First-principles data

We ran DFT (PBE) on CuAu-ordered Ga2PAs and found that its unit cell volume is 88.94 Å³, its number of formula units Z is 1 and its volume per atom is 22.23 Å³. We ran r2SCAN meta-GGA on TiHf4N4 [I4/m, no. 87] and found that its cell volume V (Z = 2) is 223.7 Å³. When La4SrBa3N4Se4 [P1, no. 1] is calculated with r2SCAN meta-GGA, the volume of the conventional unit cell is 475.1 Å³, the number of atoms in the cell is 16 and the volume per atom is 29.69 Å³. We ran PET-OMat-S (machine-learned potential) on monoclinic aluminum niobate and found that its unit cell volume is 293.2 Å³, its number of formula units Z is 4 and its volume per atom is 12.22 Å³. When hcp cadmium is calculated with DFT (PBE), the unit-cell volume (2 atoms) is 45.37 Å³. When Au3La2Ba6 [R-3m, no. 166] is calculated with DFT (PBEsol), the conventional cell volume (hexagonal axes, 33 atoms) is 1488 Å³. We ran DFT-LDA on dinickel germanide [P63/mmc, no. 194] and found that its volume of the unit cell is 67.00 Å³ and its number of formula units Z is 2. We ran rev-vdW-DF2 on PbSi4C3Ge2 [R3m] and found that its volume of the conventional unit cell (hexagonal axes) is 457.7 Å³, its number of atoms in the cell is 30 and its volume per atom is 15.26 Å³. When CaLiBr3 [P21/m, no. 11] is calculated with r2SCAN+rVV10, the cell volume is 289.3 Å³ and the number of atoms in the cell is 10. We ran vdW-DF-cx on RhMoWTa [F-43m, no. 216] and found that its volume of the unit cell (16 atoms) is 251.2 Å³. When titanium orthosilicate [F-43m, no. 216] is calculated with rigid-ion Morse (force field), the unit cell volume (24 atoms) is 480.2 Å³. When Cs8NaLi3Ge12As4 [R3] is calculated with HSE06 hybrid DFT, the conventional cell volume (hexagonal axes) is 2767 Å³ and the number of atoms in the cell is 84.